DFT results

amorphous Co51Fe26Mo13B10 by r2SCAN (remark: a learned potential made the glass) => gravimetric density 8.539 g/cc, average CN 12.365, average bond length d_avg 2.527 Å, formation energy E_f 0.113 eV atom⁻¹
Pb₂Se₃ (space group P3̄m1) by rev-vdW-DF2 => volumetric mass density 7.71 g/cc, signed distance to the hull of all other phases (positive above) 176 meV/atom, electronic density of states at the Fermi level N(EF) 0.43 per eV per atom
melt-quenched amorphous As–Te (34 at.% As and 66 at.% Te) by r²SCAN+rVV10 (remark: a learned potential made the glass) => specific mass 5.46 g/cc
calcite-type ZnCO₃ by r2SCAN => volumetric mass density 4.46 g/cc, signed distance to the hull of all other phases (positive above) -101 meV/atom, cohesive energy 5.10 eV atom⁻¹ [experiment: density 4.4 g/cm³ (hexagonal, 293 K)]
Mn₂FeNbO₆ (space group R3) by r²SCAN+U => volumetric mass density 5.27 g/cc, signed distance to the hull of all other phases (positive above) 36 meV/atom
Ta₆Au₅C₄ (space group R3̄m) by r2SCAN => volumetric mass density 16.24 g/cc, signed distance to the hull of all other phases (positive above) 33 meV/atom, cohesive energy 6.79 eV atom⁻¹, electronic density of states at the Fermi level N(EF) 0.46 per eV per atom
HgReO₃ (space group P2₁/m) by r²SCAN+rVV10 => volumetric mass density 8.22 g/cc, signed distance to the hull of all other phases (positive above) 213 meV/atom, cohesive energy 4.67 eV atom⁻¹, electronic density of states at the Fermi level N(EF) 0.28 per eV per atom
Zn₃FeO₄ (space group Pca2₁) by r²SCAN+U => volumetric mass density 5.47 g/cc, signed distance to the hull of all other phases (positive above) 22 meV/atom
B2 ZrCo, no spin by r2SCAN => volumetric mass density 7.89 g/cc, cohesive energy 5.31 eV atom⁻¹, electronic density of states at the Fermi level N(EF) 1.166 per eV per atom [experiment: ZrCo (Pm-3m): density 7.7 g/cm³]
Au₅SnAs₂ (space group Immm) by r2SCAN => volumetric mass density 13.03 g/cc, average nearest-neighbor distance 2.692 Å, unit-cell edge length a 3.984 Å, unit-cell edge length b 5.605 Å, unit-cell parameter c 14.31 Å, d_avg (Au site to first-shell neighbours) 2.959 Å
melt-quenched amorphous silicon boron calcium oxide (B/(Si+B+Ca) = 0.37, Ca/(Si+B+Ca) = 0.17) by r²SCAN+rVV10 (remark: a learned potential made the glass) => gravimetric density 2.369 g/cc, Young's modulus E 56.156 GPa, average cation coordination 4.062, average bond length d_avg 1.756 Å, formation energy E_f -2.877 eV atom⁻¹
TeSe₅ (space group C2) by r²SCAN+rVV10 => volumetric mass density 5.18 g/cc, signed distance to the hull of all other phases (positive above) 1 meV/atom, cohesive energy 2.67 eV atom⁻¹
a-Fe–Nb–B (70 at.% Fe, 6 at.% Nb and 24 at.% B) by r2SCAN (remark: a learned potential made the glass) => gravimetric density 7.357 g/cc, formation energy E_f -0.003 eV atom⁻¹
Ta5ZnGe2 (space group I4/mcm) by r2SCAN => volumetric mass density 14.01 g/cc, signed distance to the hull of all other phases (positive above) 28 meV/atom, cohesive energy 6.43 eV atom⁻¹, electronic density of states at the Fermi level N(EF) 0.40 per eV per atom
melt-quenched amorphous tin indium germanium oxide (In/(Sn+In+Ge) = 0.32, Ge/(Sn+In+Ge) = 0.07) by r²SCAN+rVV10 (remark: a learned potential made the glass) => gravimetric density 6.628 g/cc, Young's modulus E 125 GPa, average cation coordination 5.81, average bond length d_avg 2.086 Å, formation energy E_f -1.75 eV atom⁻¹
LiSc₃Al₂ (space group Fd3̄m) by r2SCAN => volumetric mass density 2.72 g/cc, signed distance to the hull of all other phases (positive above) 63 meV/atom, cohesive energy 3.76 eV atom⁻¹, electronic density of states at the Fermi level N(EF) 0.84 per eV per atom
CrMoO₆ (space group P2₁/c) by r²SCAN+rVV10 => volumetric mass density 3.85 g/cc, cohesive energy 5.23 eV atom⁻¹
Au₄Al₃Sn (space group Pmm2) by r2SCAN => volumetric mass density 11.3 g/cc
TaRh3Zn2 (space group P4/mmm) by r2SCAN => volumetric mass density 11.99 g/cc, average nearest-neighbor distance 2.629 Å, unit-cell edge length a 3.136 Å, unit-cell parameter c 8.734 Å, d_avg (Rh site to first-shell neighbours) 2.813 Å
TiRu2O6 (space group P42/mnm) by r²SCAN+U => volumetric mass density 6.04 g/cc, signed distance to the hull of all other phases (positive above) 39 meV/atom
Ti₃C (space group P3̄m1) by r2SCAN => volumetric mass density 4.51 g/cc, signed distance to the hull of all other phases (positive above) 49 meV/atom, cohesive energy 5.93 eV atom⁻¹, electronic density of states at the Fermi level N(EF) 0.68 per eV per atom
inverse Heusler Mn₂CoSi (space group F4̄3m) by r2SCAN (remark: doubtful) => volumetric mass density 7.300 g/cc, average nearest-neighbor distance 2.441 Å, unit-cell edge length a 5.637 Å, mean distance between the manganese site and the 8 closest atoms 2.441 Å
Ca₃MgSe₄ (space group Cmmm) by r²SCAN+rVV10 => volumetric mass density 3.92 g/cc, signed distance to the hull of all other phases (positive above) 28 meV/atom, cohesive energy 4.50 eV atom⁻¹
Ca3ZrO5 (space group Pnma) by r2SCAN => volumetric mass density 3.81 g/cc, signed distance to the hull of all other phases (positive above) 99 meV/atom, cohesive energy 6.24 eV atom⁻¹